Computed values

Calculations on BiNiCrO5 [P-1] with hybrid DFT (HSE06) yield an ε_inf of 5.12, an index of refraction (n) of 2.26, a birefringence magnitude of 0.192, a reflectance in the transparent region below the gap of 0.150 and an electronic polarizability volume of 14.4 Å³ per formula unit.
With DFT (PBEsol), we obtain for GaB2NAs2 [P3m1] a minimum optical phonon frequency ω_min at the Γ point (imaginary modes negative) of 104.0 1/cm.
Calculations on W2PbSnS8 [P1] with rVV10 yield a mean nearest-neighbour (NN) distance of lead for a coordination number of 6 of 2.887 Å.
With r²SCAN with HSE06 band edges, we obtain for N on O's site in MgSO4·H2O [C2/c] (site 8f at 0.2 0.48 0.85, in the growth that favours it most) (remark: further charges may be stable) a formation energy (charge 0, Fermi level at VBM) of 3.71 eV and a formation energy (charge -1, Fermi level at VBM) of 6.29 eV.
With r²SCAN+rVV10, we obtain for Sn2(BF4)F3 [Pnma] a mean net atomic charge of Sn from Bader analysis of 1.65 e, a mean net atomic charge of B from Bader analysis of 2.52 e and a mean net atomic charge of F from Bader analysis of -0.83 e.
Calculations on CuVAs [P4/nmm] with DFT (LDA) yield a density of states N(E) averaged over approximately E_F ± 0.4 eV of 0.594 states/eV per atom.
Calculations on the tantalum–hydrogen complex (Ta_Hf–H_i) in m-HfO2 with PBE0 yield a complex binding energy for Ta_Hf (q = +1) + H_i (q = +1) ⇌ (Ta_Hf-H_i) (q = +2) (isolated defects minus complex) of -0.15 eV, a complex binding energy for Ta_Hf (q = +1) + H_i (q = -1) ⇌ (Ta_Hf-H_i) (q = 0) (isolated defects minus complex) of 0.65 eV, a complex binding energy for Ta_Hf (q = 0) + H_i (q = -1) ⇌ (Ta_Hf-H_i) (q = -1) (isolated defects minus complex) of 0.23 eV and a complex binding energy for Ta_Hf (q = -1) + H_i (q = -1) ⇌ (Ta_Hf-H_i) (q = -2) (isolated defects minus complex) of -0.10 eV.
With r²SCAN+rVV10, we obtain for P-3m1 Sc2C(0001) on R-3m RbLuO2(0001) a shortest nearest-neighbor distance across the interface of 4.55 Å and an interface dipole barrier of 2.73 eV.
With r²SCAN+rVV10, we obtain for C8H8BrN3O2S [P-1] an electron effective mass of 8.40 m0.
With DFT (r2SCAN), we obtain for CuY4Te [Pnma] a 4d-projected local density of states at the Fermi level per eV per yttrium atom of 0.86, a 3d-projected local density of states at the Fermi level per eV per copper atom of 0.075, a 5s-projected local density of states at the Fermi level per eV per tellurium atom of 0.010 and a 5p-projected local density of states at the Fermi level per eV per tellurium atom of 0.053.
With DFT (r2SCAN), we obtain for Sn2Ag7Mg2 [C2/m] a 4d-projected local density of states at the Fermi level per eV per silver atom of 0.040, a 5s-projected local density of states at the Fermi level per eV per tin atom of 0.055 and a 5p-projected local density of states at the Fermi level per eV per tin atom of 0.53.
With Boltzmann equation in the hybrid HSE06, we obtain for BeCu2GeTe4 [I-4] (temperature: 300) a mean phonon thermal conductivity at 300 K from Boltzmann transport with the HSE06 hybrid functional of 9.84 W m⁻¹ K⁻¹, a lowest principal lattice thermal conductivity (LTC) at 300 K from an HSE06 phonon BTE calculation of 9.81 W m⁻¹ K⁻¹, a κ_ph anisotropy ratio (max/min, 300 K, HSE06-BTE) of 1.01, a mean relative phonon linewidth at 300 K (BTE, HSE06) of 1.12 % and a coherence fraction κ_C/κ_L at 300 K (HSE06, BTE) of 0.69 %.
With PBEsol+D3(BJ), we obtain for Al4GaInP6 [P3m1] (remark: doubtful: it includes the strain energy of another functional's geometry) an E_form of -0.40 eV/atom.
With hybrid DFT (HSE06), we obtain for MgPdYGe2 [I-4m2] an incompressibility of 95 GPa.
Calculations on CsYC2O6 [C2/c] with DFT (r2SCAN) yield an electron DOS effective mass of 1.2 m0, a N_C (300 K) of 3.5e+19 per cm³, a gap to the next-higher conduction band of 0.22 eV, a hole mass of 3.5 m0, a valence-band density-of-states effective mass of 5.2 m0 and a N_v at 300 K of 3e+20 per cm³.
Calculations on the fluorine interstitial (F_i) in a-Al0.4286O0.4286N0.1429 with hybrid DFT (HSE06) (remark: this method failed its lab check in oxides; a learned potential made the glass; the carrier often lies away from the defect) yield a site-to-site spread (1σ) of the (0/-1) transition level above the valence band maximum of 0.41 eV.
With DFT (r2SCAN), we obtain for GaPtPdLa [P-6m2] a reflectivity for light of wavelength 450 nm of 41 %, a reflectivity for light of wavelength 550 nm of 40 %, a reflectivity for light of wavelength 633 nm of 50 % and a reflectivity for light of wavelength 650 nm of 54 %.
With hybrid DFT (HSE06), we obtain for CuRb2ICl3 [Aea2] a largest sphere-integrated Cu moment magnitude of 0.61 μB.
Calculations on Cu2VO7P [Cm] with r²SCAN+U yield a magnitude of e²qQ/h at the V site of 5.94 MHz, a V NQR frequency ν_NQR (highest line) of 1.24 MHz, an electric field gradient V_zz at P of 4.12 ×10²¹ V/m² and a η_Q(P) of 0.50.
Calculations on Fe3La2SrO9 [P2_1/c] with r²SCAN+U yield a μ_0M of 0.26 T and a spin polarization at E_F of 100 %.
Calculations on a dilute Cu impurity in Al5Rh2 [P6_3/mmc] with DFT (r2SCAN) (remark: it replaces Rh) yield a solution energy E_sol at solute saturation of 0.22 eV and a ΔV on adding the solute of -3.2 Å³ per solute atom.
With DFT (r2SCAN), we obtain for K2LiTiP2 [Ibam] an E above hull of 0.0 meV per atom, an energy of cohesion of 3.30 eV/atom and a volumetric mass density of 2.26 g/cc.
Calculations on electrons in Sr2GaSbO6 [I4/m] with HSE06 with spin–orbit coupling yield a maximum PF/τ at 300 K of 2.2 ×10¹⁰ W/(m K² s), a maximum PF/τ at 600 K of 6.2 ×10¹⁰ W/(m K² s) and a maximum PF/τ at 900 K of 11 ×10¹⁰ W/(m K² s).
Calculations on holes in Ba3SrO4 [Cmmm] with r²SCAN with spin–orbit coupling yield a maximum power factor divided by relaxation time at 300 K with a Seebeck coefficient magnitude of at least 100 μV/K of 14 ×10¹⁰ W/(m K² s).